DFT results

Mg4Rh2PdAg (R-3m, rhombohedral); DFT (r2SCAN); plasma frequency: 5.52 eV; rms Fermi velocity: 8.62 ×10⁵ m/s; resistivity times mean free path: 15.0 ×10⁻¹⁶ Ω m²; lowest plasma frequency: 5.51 eV; highest plasma frequency: 5.53 eV; resistivity times mean free path along best axis: 14.9 ×10⁻¹⁶ Ω m²